First-principles data

* orthorhombic-I HfO2 in Pbca: HSE06 electronic contribution to the dielectric constant 4.44, refraction index 2.11, Δn 0.046, R (below Eg) 0.127, electronic polarizability 4.23 Å³ per formula unit [measured: HfO2 (phase not stated): electronic permittivity 4 (from refractive index squared), refractive index 1.95 (infrared)]